Crystal; Symmetry; Method; Result
ilmenite-type CaSnO3; -; rev-vdW-DF2; "cell volume V (hexagonal axes) 413.4 Å³; number of atoms in the cell 30; volume per atom 13.78 Å³"
AuAg2Pb2; Cmce; PBEsol; "cell volume V 444.2 Å³; number of atoms in the cell 20; volume per atom 22.21 Å³"
LaAlO3; Imma; PBE; "cell volume V 224.0 Å³; number of formula units Z 4; volume per atom 11.20 Å³"
AgBiO3; R-3; r2SCAN; "cell volume V (hexagonal axes, Z = 6) 441.5 Å³; volume per atom 14.72 Å³"
Hg4SSe3; P-4m2; PBEsol; "cell volume V (8 atoms) 223.5 Å³; volume per atom 27.94 Å³"
BaSrSn2N4; I-4; PBEsol+D3(BJ)-ATM; "cell volume V 271.2 Å³; number of formula units Z 2"
Hf2SnSiO8; I-4m2; MACE-MPA-0+D3(BJ) (machine-learned potential); "cell volume V 290.6 Å³; number of atoms in the cell 24"
sylvite (KCl); -; WC; "cell volume V (8 atoms) 245.9 Å³; volume per atom 30.73 Å³"
TiMg; Pm-3m; PBEsol; "cell volume V (Z = 1) 36.73 Å³; volume per atom 18.37 Å³"
NbZrCN; R3m; r2SCAN; cell volume V (hexagonal axes, Z = 3) 140.9 Å³
LuMn6Sn6; P6/mmm; r2SCAN; "cell volume V (Z = 1) 247.4 Å³; volume per atom 19.03 Å³"
thortveitite-type In2Si2O7; -; PET-OMAD-S (machine-learned potential); "cell volume V (22 atoms) 265.1 Å³; volume per atom 12.05 Å³"